First-principles data

Lu3Ir3Ga8 (space group No. 71) / r²SCAN / ε′(633 nm): 7.0 / dielectric loss factor ε″ at 633 nm wavelength: 19
Sc2Pd3Zn4 (space group No. 12) / r²SCAN / ε′(633 nm): -3.7 / dielectric loss factor ε″ at 633 nm wavelength: 17
MgCu2Ag (space group Pmmn) / r²SCAN / ε′(633 nm): -20 / dielectric loss factor ε″ at 633 nm wavelength: 5.6
Ti4Ru7Sb6 (space group No. 229) / r²SCAN / ε′(633 nm): 14 / dielectric loss factor ε″ at 633 nm wavelength: 25
Ge2Te3 (space group R-3m) / r2SCAN+rVV10 / ε′(633 nm): 6.9 / dielectric loss factor ε″ at 633 nm wavelength: 14
PdAl6Si2 (space group No. 189) / r²SCAN / ε′(633 nm): -5.8 / dielectric loss factor ε″ at 633 nm wavelength: 53
SrAgGa6 (space group No. 123) / r²SCAN / ε′(633 nm): -4.5 / dielectric loss factor ε″ at 633 nm wavelength: 21
La2AgAu6 (space group No. 164) / r²SCAN / ε′(633 nm): -8.5 / dielectric loss factor ε″ at 633 nm wavelength: 13